Simulation summary

[PBEsol] C1 Co1 La2 Ni1 in P4/mmm: elastic modulus C33 = 321.8 GPa, elastic modulus C44 = 12.86 GPa, Poisson's ratio (Voigt–Reuss–Hill average) = 0.341
[PBEsol] YScNi4Ga2 in P-6m2: elastic modulus C33 = 153.4 GPa, elastic modulus C44 = 40.53 GPa, Poisson's ratio (Voigt–Reuss–Hill average) = 0.319, longitudinal sound speed in the polycrystalline material = 5.051 km s⁻¹, S-wave velocity of the polycrystalline material = 2.602 km s⁻¹, elastic-constant Debye temperature TD = 352.3 K
[r2SCAN+D3] tetragonal trinickel phosphide: elastic modulus C33 = 313 GPa, elastic modulus C44 = 73.1 GPa, elastic modulus C66 = 87.3 GPa
[r2SCAN+D3] platinum: elastic modulus C33 = 348 GPa, elastic modulus C44 = 62.1 GPa, elastic modulus C66 = 62.1 GPa [experiment: C44 = 76.5 GPa (fcc)]